Computed values

* Ca$_2$Zn$_4$Al$_3$ (Cmce, no. 64): r2SCAN average Ca Bader charge 1.32 e, average Zn Bader charge -0.90 e, average Al Bader charge 0.32 e